First-principles data

the barium gadolinium indium selenide Ba2GdInSe5 (space group #36) was studied in PBE+U, where its volume of the unit cell equals 1117 Å³ and its number of atoms in the cell equals 36.

Within PET-OMAD-S (machine-learned potential), the niobium vanadium nitride NbVN2 (space group #189) is found to have a volume of the conventional unit cell of 115.1 Å³ and a number of formula units Z of 3.

Within MACE-MPA-0 (machine-learned potential), the cesium lithium silver bromide Cs2LiAgBr4 (space group #99) is found to have a unit cell volume of 295.4 Å³ and a number of formula units Z of 1.

the scandium palladium nitride Sc3PdN (space group #140) was studied in DFT-PBEsol, where its unit-cell volume (20 atoms) equals 323.7 Å³.

cubic HgCsCl3 was studied in r2SCAN+rVV10, where its unit cell volume equals 147.3 Å³, its number of formula units Z equals 1 and its volume per atom equals 29.47 Å³.

Within r2SCAN+U, MnCl2 (space group Pnnm) is found to have a cell volume V (6 atoms) of 136.6 Å³.

Lu3Ru2Zn4 intermetallic (space group #12) was studied in DFT-HSE06, where its unit cell volume equals 334.6 Å³ and its number of formula units Z equals 2.

Within DFT-r2SCAN, Fe2Al intermetallic (space group #139) is found to have a unit cell volume of 74.40 Å³ and a number of formula units Z of 2.

Within DFT-PBEsol, O3-NaCoO2 (space group R-3m) is found to have a conventional cell volume (hexagonal axes) of 111.3 Å³ and a number of atoms in the cell of 12.

Within DFT-PBEsol, the thallium aluminum arsenide TlAlAs2 (space group #123) is found to have a volume of the unit cell of 84.70 Å³ and a number of atoms in the cell of 4.

the magnesium tantalum oxide Mg3TaO5 (space group #119) was studied in DFT-r2SCAN, where its unit cell volume equals 211.1 Å³ and its number of atoms in the cell equals 18.

Si5Ge4Sn (space group Imm2) was studied in DFT-PBEsol, where its cell volume equals 446.7 Å³ and its number of formula units Z equals 2.

Within DFT (LDA), H8N2IBr (space group #99) is found to have a unit cell volume of 135.9 Å³, a number of formula units Z of 1 and a volume per atom of 11.32 Å³.

VMnAl2 (space group Imm2) was studied in MACE-MPA-0 (machine-learned potential), where its unit cell volume (Z = 2) equals 101.7 Å³.

Within DFT-r2SCAN, LiAg2Al (space group Fm-3m) is found to have a unit cell volume of 249.2 Å³, a number of atoms in the cell of 16 and a volume per atom of 15.57 Å³.

Cu3Au-type SnPd3 was studied in PET-OMat-S+D3(BJ) (machine-learned potential), where its volume of the unit cell (Z = 1) equals 63.25 Å³ and its volume per atom equals 15.81 Å³.

Within DFT-r2SCAN, the rhodium indium telluride Rh2InTe (space group #14) is found to have a cell volume V of 302.2 Å³ and a number of formula units Z of 4.

Within PET-MAD-S 1.6 (machine-learned potential), NbW4Mo5 intermetallic (space group #123) is found to have a cell volume V of 160.6 Å³ and a number of formula units Z of 1.

AlB2-type HfB2 was studied in PET-OMAD-S (machine-learned potential), where its cell volume V equals 29.26 Å³, its number of formula units Z equals 1 and its volume per atom equals 9.755 Å³.

the tungsten iron silicide WFe3Si2 (space group #123) was studied in DFT-r2SCAN, where its cell volume (Z = 1) equals 66.43 Å³ and its volume per atom equals 11.07 Å³.

ordered BaMgSe0.5S1.5 (space group #25) was studied in r2SCAN+D3(BJ), where its unit-cell volume (8 atoms) equals 206.4 Å³ and its volume per atom equals 25.80 Å³.

Within DFT-PBEsol, the copper arsenide Cu8As (space group #139) is found to have a cell volume V of 212.5 Å³, a number of formula units Z of 2 and a volume per atom of 11.81 Å³.

Within r2SCAN+rVV10, BaCu2GeSe4 (space group P3121) is found to have a unit cell volume of 589.9 Å³ and a number of atoms in the cell of 24.

Within DFT-PBEsol, MoTi3C3N (space group #160) is found to have a volume of the unit cell (hexagonal axes) of 234.8 Å³ and a number of formula units Z of 3.

Within r2SCAN+U, the calcium cobalt iridium oxide Ca2CoIrO6 (space group #14) is found to have a unit-cell volume of 229.4 Å³ and a number of formula units Z of 2.

Within r2SCAN+rVV10, Fr2IrCl6 (space group Fm-3m) is found to have a volume of the unit cell (Z = 4) of 1089 Å³ and a volume per atom of 30.25 Å³.

Si2O3Br2 (space group #81) was studied in DFT-r2SCAN, where its unit cell volume equals 404.0 Å³, its number of atoms in the cell equals 14 and its volume per atom equals 28.86 Å³.

Within DFT-r2SCAN, Ti3Zn2Ga intermetallic (space group #123) is found to have a cell volume of 92.46 Å³, a number of formula units Z of 1 and a volume per atom of 15.41 Å³.

Within DFT-r2SCAN, the indium hafnium fluoride In2HfF11 (space group #72) is found to have a cell volume V (Z = 4) of 783.4 Å³.

the hafnium zinc carbide Hf3Zn2C2 (space group #166) was studied in DFT-r2SCAN, where its volume of the conventional unit cell (hexagonal axes, 21 atoms) equals 317.5 Å³ and its volume per atom equals 15.12 Å³.

the actinium rhodium oxide AcRhO3 (space group #62) was studied in DFT-r2SCAN, where its cell volume equals 262.4 Å³ and its number of atoms in the cell equals 20.

monoclinic HfO2 (space group #14) was studied in DFT-r2SCAN, where its volume of the conventional unit cell (12 atoms) equals 138.5 Å³.